Calculated properties

We ran r2SCAN+U on AgMnScCl6 (P-31c) and found that its distance to the next valence band of its spin is 0.00 eV.
When KLaUS4 (Imma, no. 74) is calculated with r2SCAN+rVV10, the distance to the next valence band of its spin is 0.10 eV.
We ran r2SCAN on AuRu(SO4)2 (P-1, no. 2) and found that its distance to the next valence band of its spin is 0.25 eV.
We ran r2SCAN+U on HgCdNiF6 (P-31c, no. 163) and found that its distance to the next valence band of its spin is 0.00 eV.
We ran r2SCAN+rVV10 on Ag2PbRuCl8 (P-1) and found that its distance to the next valence band of its spin is 0.05 eV.
We ran r2SCAN on KMnAlH6 (P-6m2, no. 187) and found that its distance to the next valence band of its spin is 0.05 eV.
When TaV2MoO6 (R3, no. 146) is calculated with r2SCAN+U, the distance to the next valence band of its spin is 0.12 eV.
When BiCoO(AsO4) (P-1) is calculated with r2SCAN+U, the distance to the next valence band of its spin is 0.01 eV.
When TlNiSbS3 (P21/m) is calculated with r2SCAN+rVV10, the distance to the next valence band of its spin is 0.27 eV.
We ran r2SCAN on CuHg2TeO6 (C2/m) and found that its distance to the next valence band of its spin is 0.17 eV.
When YMgTiS4 (Imma, no. 74) is calculated with r2SCAN, the distance to the next valence band of its spin is 1.62 eV.
When Na4CeNp3S8 (R-3m) is calculated with r2SCAN, the distance to the next valence band of its spin is 0.14 eV and the distance to the valence top of the other spin is 2.34 eV.